DFT results

Formula, Space group, Theory, Remark, Hole mass (harmonic mean over directions) [m_e], Largest spin moment on one atom [μB]
AgCo2BO4, I-42m, HSE12, not the ground state, 1.304, 2.703